Computed values

RbAlF4 (P4/mbm), (100) surface, ending in F over RbAlF2, from the bulk band edges
functional: DFT-HSE06
surface ionization energy: 9.45 eV

CoF3 (cobaltic fluoride) (C2/c), (31-1) surface, terminated by 2 F over F, from the bulk band edges
functional: r²SCAN+U
surface ionization energy: 10.52 eV

Rb2PbS2 (rubidium lead sulfide) (P21/c), (11-1) surface
functional: DFT-r2SCAN
surface ionization energy: 3.44 eV

SrZnO2 (strontium zincate) (Pnma), (102) surface, terminated by O over ZnO, Zn and O, from the bulk band edges
functional: DFT-r2SCAN
surface ionization energy: 5.59 eV

ZnIn2SnSb4 (zinc indium tin antimonide) (I-42m), (001) surface, terminated by a half layer of Sb over ZnSn, from the bulk band edges
functional: DFT-HSE06
surface ionization energy: 4.92 eV

LiNbO2 (lithium niobite) (R3m), (01-111) surface, terminated by O over Nb, from the bulk band edges
functional: DFT-HSE06
surface ionization energy: 3.53 eV

MgHgCd2Se4 (magnesium mercury cadmium selenide) (I-42m), (110) surface, terminated by MgHgSe2 over Cd2Se2, from the bulk band edges
functional: r²SCAN+rVV10
surface ionization energy: 6.04 eV

BiCrO4F (C2/m), (001) surface, terminated by O over CrO, from the bulk band edges
functional: DFT-HSE06
surface ionization energy: 9.15 eV